Computed values

monoclinic K$_{2}$Os$_{3}$NbO$_{12}$ (No. 5) by r²SCAN -> cohesive energy with SOC 5.29 eV/atom
tetragonal NiPt$_{5}$P (No. 123) by r²SCAN -> cohesive energy with SOC 5.03 eV/atom